DFT results

## Co9B [Cmcm], (001) face
DFT-r2SCAN results
work function φ: 4.2 eV

## LuTaRu4Sn2 [R-3m], (11-20) face
DFT-r2SCAN results
work function φ: 4.2 eV

## CaPd2Au4 [I4/mmm], (101) face, t_film = 12.7 Å
DFT-PBEsol results
work function φ: 5.0 eV

## Ti2NbC2N [P63/mmc], (10-10) face
DFT-PBEsol results
work function φ: 3.5 eV

## Au2SnSb [R-3m], (11-20) face, t_film = 14.2 Å
r2SCAN+SOC results
work function φ: 4.6 eV

## SrLaPt2As2 [P-3m1], (11-20) face, t_film = 6.4 Å
r2SCAN+SOC results
work function φ: 3.9 eV

## NiB [Cmcm], (111) surface, no spin
r2SCAN+rVV10 results
work function φ: 5.3 eV

## TiCl3, sheet
DFT-PBEsol results
work function φ: 5.1 eV

## Gd3ScO [Pm-3m], (100) face, Gd2O termination above GdSc
DFT-r2SCAN results
work function φ: 2.7 eV

## Nb5IrRh4 [P4/mmm], (101) face, t_film = 11.2 Å
EV93 results
work function φ: 3.6 eV

## AuAgIn [I4mm], (110) surface, 7.6 Å film
DFT-r2SCAN results
work function φ: 4.5 eV

## IrRh4, (110) thin film, ~8 Å thick ({210} of the parent cubic lattice), outermost Rh replaced by Cu
mBEEF results
work function φ: 4.7 eV

## Sm5Ir2 [C2/c], (110) face, Sm termination above Ir
DFT-r2SCAN results
work function φ: 2.8 eV

## Hf3SiN [Cmcm], (130) surface
DFT-r2SCAN results
work function φ: 3.9 eV

## tungsten digermanide [I4/mmm], (110) face, WGe2 termination above WGe2
DFT-r2SCAN results
work function φ: 4.3 eV

## AgP2 [P21/c], (10-1) surface, ending in Ag over P
DFT-r2SCAN results
work function φ: 4.9 eV